DFT results

## GaP0.889Sb0.111 (space group F-43m, #216), random alloy
r2SCAN+rVV10 results
E_mix: 24.0 meV atom⁻¹
symmetric Margules parameter W: 0.486 eV per shared site
density ρ: 4.40 g/cm³
unit-cell volume increase over the Vegard value: -0.2 %

## ScNi0.524Pt0.476Sn (space group P-62m, #189), random alloy
r2SCAN meta-GGA results
E_mix: -0.9 meV atom⁻¹
symmetric Margules parameter W: -0.011 eV per shared site
density ρ: 8.60 g/cm³
unit-cell volume increase over the Vegard value: 0.1 %